Al4AsP3 (space group P2/m)
functional: r2SCAN meta-GGA
volume of the unit cell: 1357 Å³
number of formula units Z: 8
volume per atom: 21.20 Å³

IrGa2 (space group Immm)
functional: DFT-LDA
unit cell volume: 83.73 Å³
number of atoms in the cell: 6

CdIn35Bi35O (space group Pm)
functional: r²SCAN+rVV10
cell volume: 2182 Å³
number of atoms in the cell: 72

CsRb2CeCl8 (space group P2/m)
functional: r²SCAN+rVV10
cell volume (12 atoms): 372.1 Å³

Cs3AgI2 (space group Cmcm)
functional: r2SCAN meta-GGA
conventional cell volume (Z = 4): 1327 Å³

CdIn2PbO6 (space group R3)
functional: r2SCAN meta-GGA
volume of the conventional unit cell (hexagonal axes, 30 atoms): 399.5 Å³

RuCu2Al (space group F-43m)
functional: LAK
unit-cell volume (16 atoms): 209.3 Å³

Be6NiO8 (space group Fm-3m)
functional: HSE12
cell volume (60 atoms): 391.8 Å³
volume per atom: 6.530 Å³

L12 ZrRh3
functional: MS2
volume of the conventional unit cell (Z = 1): 60.00 Å³
volume per atom: 15.00 Å³

ZrMnAs2 (space group P-3m1)
functional: r2SCAN meta-GGA
conventional cell volume (Z = 2): 176.6 Å³
volume per atom: 22.07 Å³

cubic SrTiO3 (space group Pm-3m)
functional: r2SCAN meta-GGA
conventional cell volume (5 atoms): 60.02 Å³

cotunnite-type calcium hydride
functional: PET-OMat-S (machine-learned potential)
unit cell volume (Z = 4): 142.5 Å³

LaMgAuSn (space group F-43m)
functional: r2SCAN meta-GGA
volume of the conventional unit cell: 400.6 Å³
number of atoms in the cell: 16

Fe4CoPd (space group Pm)
functional: PET-OMat-S (machine-learned potential)
conventional cell volume (Z = 1): 74.15 Å³
volume per atom: 12.36 Å³

SrCd3Au4 (space group P3m1)
functional: MS-PBEl
conventional cell volume (Z = 1): 184.2 Å³

Zr9Ir7In14 (space group Fm-3m)
functional: r2SCAN meta-GGA
unit-cell volume (120 atoms): 2509 Å³
volume per atom: 20.91 Å³

Hg2Zn3Se5 (space group R3m)
functional: PET-MAD-S 1.6 (machine-learned potential)
volume of the unit cell (hexagonal axes): 761.8 Å³
number of formula units Z: 3

ErLuCl6 (space group R-3)
functional: r2SCAN meta-GGA
conventional cell volume (hexagonal axes, 24 atoms): 655.9 Å³
volume per atom: 27.33 Å³

TiNbMo2 (space group Fm-3m)
functional: DFT-LDA
cell volume: 247.4 Å³
number of formula units Z: 4

gallium arsenate (space group P-421m)
functional: r2SCAN meta-GGA
unit cell volume (12 atoms): 113.8 Å³

TaNbAsP (space group Pmm2)
functional: r2SCAN meta-GGA
cell volume V: 133.2 Å³
number of formula units Z: 2

Mo3GeSi5 (space group I4mm)
functional: r2SCAN meta-GGA
cell volume V (Z = 2): 245.3 Å³

Cu3Al2GaO6 (space group C2/m)
functional: DFT-LDA
volume of the unit cell: 238.3 Å³
number of atoms in the cell: 24

Mg3Zn4S5Se2 (space group R3m)
functional: r²SCAN+rVV10
unit cell volume (hexagonal axes, Z = 3): 905.1 Å³

NbInSn (space group Fddd)
functional: r2SCAN meta-GGA
unit-cell volume: 1125 Å³
number of atoms in the cell: 48

Na5Cl3I2 (space group C2/m)
functional: PET-OMAD-S (machine-learned potential)
unit cell volume: 528.4 Å³
number of formula units Z: 2

BaCuSi (space group P213)
functional: r²SCAN+rVV10
unit-cell volume: 285.5 Å³
number of atoms in the cell: 12

copper aluminum ditelluride (space group Cmmm)
functional: r2SCAN meta-GGA
volume of the conventional unit cell: 461.6 Å³
number of atoms in the cell: 16

HfAg2Zn (space group Fm-3m)
functional: r2SCAN meta-GGA
conventional cell volume (16 atoms): 276.6 Å³

Cu3Li (space group Pm-3m)
functional: SevenNet-0 (machine-learned potential)
unit-cell volume (4 atoms): 47.51 Å³
volume per atom: 11.88 Å³

Li2Ca6Sc4O11 (space group R-3m)
functional: DFT (PBEsol)
cell volume V (hexagonal axes): 885.3 Å³
number of formula units Z: 3
volume per atom: 12.83 Å³

Pb2MoO5 (space group C2/m)
functional: r2SCAN meta-GGA
volume of the unit cell (32 atoms): 560.6 Å³